First-principles data

* tetragonal dicopper sulfide [P43212, tetragonal], (101)-oriented surface, slab: large: the study of adsorption in HSE06 (starting from r2SCAN's structures) (remark: at this coverage) adsorption energy of H by HSE06 0.12 eV
* trigonal NiPt2 [P-3m1, trigonal]: GGA-PBEsol reflectance at 589 nm 72.16 %, refractive index at 589 nm 2.230, refractive index at 193 nm 1.448, extinction coefficient at 193 nm 1.353
* orthorhombic Al3La2 [Fdd2, orthorhombic]: r²SCAN unscreened plasma energy of free electrons 2.08 eV, least unscreened plasma energy over polarisations 1.60 eV, lowest plasmon 12.37 eV, plasmonic quality −ε1/ε2 at 633 nm 0.11, sunlight absorbed by an opaque piece 40 %, daylight through a 10 nm film 20 %
* Ba3AlS4Br [Pnma], at 600 K: r2SCAN+rVV10 lattice thermal conductivity (a) 0.50 W/(m K), lattice thermal conductivity (b) 0.59 W/(m K), lattice thermal conductivity (c) 0.52 W/(m K)
* rhombohedral InScO3 [R-3, rhombohedral]: PBEsol, with the gap widened to HSE06's electronic permittivity with the gap widened to HSE06's 4.1, static permittivity with the gap widened to HSE06's 16.1
* orthorhombic VLiRb2S4 [Fddd, orthorhombic], Ti-on-vanadium substitution, 1/4 substitution: DD-r2SCANH (remark: doubtful: the run may have ended in a false, metastable or unconverged electronic or spin state) theoretical widest gap near the Fermi level 2.814 eV, net spin moment of the cell 0.000 μB, largest spin moment on one atom 0.099 μB
* rhombohedral TaHf3Sb4 [R3, rhombohedral]: mBEEF theoretical band gap 0.0 eV
* TiBe8Sn7As12P4 [P1], (001) surface: r²SCAN (remark: may be polar) surface energy 0.9 J/m2
* hexagonal AgCaP [P-62m, hexagonal], La-on-Ca substitution, at the chemical potential limit most favorable to the defect: r2SCAN with HSE06 band edges formation energy with Fermi level at valence band top (charge +1) 0.71 eV, formation energy with Fermi level at valence band top (charge 0) 0.86 eV
* CsHoS2 [R-3m]: r2SCAN+rVV10 isochoric specific heat at 298 K 0.260 J/(g K)
* tetragonal GaAg2SrGe [I4mm, tetragonal]: HSE density of states within about 0.4 eV of the Fermi level 0.331 states/eV per atom
* monoclinic Si2GeSn [Cm, monoclinic], under uniaxial strain of -1% in the [010] direction: PET-OMAD-S (machine-learned potential) lowest optical phonon at the zone centre (negative if imaginary) 36.95 cm⁻¹
* triclinic C6H8F4Hg2N2 [P-1, triclinic]: r2SCAN+D3(BJ) density 4.494 g/cm³, mean distance to the nearest neighbour 1.429 Å, lattice constant a 3.616 Å, lattice constant b 7.190 Å, lattice constant c 8.509 Å, mean distance from the F site to its first shell of neighbours 2.172 Å
* monoclinic U2ScCs3Se6 [C2/m, monoclinic]: HSE theoretical band gap 0.8 eV
* LaYSc [P3m1]: r²SCAN energy of formation 0.1 eV/atom
* rhombohedral AlPdMo3Ti3 [R3, rhombohedral]: EAM (force field) lowest optical phonon at the zone centre (negative if imaginary) 114.7 cm⁻¹
* cubic LiCuPt2 [Fm-3m, cubic]: HSEsol lowest optical phonon at the zone centre (negative if imaginary) 126.8 cm⁻¹
* orthorhombic PtBaAs2 [Cmcm, orthorhombic]: PBEsol + SOC superconducting gap 0.14 meV, gap spread 66 %, London penetration depth 66 nm, coherence length 570 nm, Sommerfeld coefficient with phonon enhancement 4.7 mJ/(K² mol of formula units), states of both spins at Fermi level 0.33 per eV per atom
* triclinic AlYBr6 [P-1, triclinic]: an estimate of Ce³⁺'s light (r2SCAN+U ΔSCF and a learned potential's force constants) estimated Stokes shift of Ce³⁺ 0.09 eV, estimated width of each of Ce³⁺'s two emission bands at 300 K 113 meV
* Ca2Sn [Pnma], In on Sn's site, in the growth that favours it most: r2SCAN with HSE06 band edges formation energy with Fermi level in mid gap 0.09 eV
* monoclinic Rb3Cs2IO6 [C2/m, monoclinic]: HSE theoretical least direct gap 3.39 eV, theoretical band gap with spin-orbit coupling 3.38 eV, theoretical least direct gap with spin-orbit coupling 3.39 eV
* tetragonal Ru2EuSi2 [I4/mmm, tetragonal]: r²SCAN mean on site force constant (Eu) 86 N/m, mean on site force constant (Ru) 257 N/m, mean on site force constant (Si) 195 N/m
* boron aluminum barium oxide glass (Al/(B+Al+Ba) = 0.24, Ba/(B+Al+Ba) = 0.1): r²SCAN (remark: a learned potential made the glass) static dielectric constant 5.930
* Heusler GaFe2Ti, +0.75% biaxial strain parallel to (001): r²SCAN (remark: doubtful) net moment 0.9 μB/atom
* La2NiPdCu [P21/m]: r²SCAN (remark: metallic, and in good metals electrons carry most of the heat) bulk over shear modulus 3.62, longitudinal sound speed 3.13 km/s, transverse sound speed 1.40 km/s, mean sound speed 1.58 km/s, Debye temperature 169 K, minimum lattice thermal conductivity 0.42 W/(m K)
* hexagonal Au6AgMg [P-6m2, hexagonal]: r²SCAN volume 17 Å³/atom
* RuSi0.233Hf0.767 [Pm-3m], random alloy: r²SCAN mixing energy 17.5 meV/atom, interaction parameter 0.196 eV per shared site, density 12.82 g/cm³, volume above Vegard's law 0.7 %
* y-YPS, missing Si atom, 2e site (0.15, 0.25, 0.57): r2SCAN with HSE06 band edges unpaired electrons (charge +3) 1, unpaired electrons (charge +2) 0.00, unpaired electrons (charge +1) 1, unpaired electrons (charge 0) 0.00, unpaired electrons (charge -2) 0.00, unpaired electrons (charge -4) 0.00
* orthorhombic CoFe2 [Cmmm, orthorhombic]: r²SCAN resistivity times mean free path along worst axis 10.6 ×10⁻¹⁶ Ω m², spin polarisation of current 66 %
* Mg2Mo3O8 [P63mc], Al on Mg's site, site 2b at 1/3 2/3 0, in the growth that favours it most: r2SCAN with HSE06 band edges (remark: further charges may be stable) formation energy with Fermi level in mid gap -0.46 eV
* trigonal MoNb4Ba7O20 [P3m1, trigonal]: r²SCAN mean Bader charge (Ba) 1.62 e, mean Bader charge (Nb) 2.75 e, mean Bader charge (Mo) 2.66 e, mean Bader charge (O) -1.25 e
* orthorhombic Lu2SrS4 [Pnma, orthorhombic]: HSE theoretical band gap 2.7 eV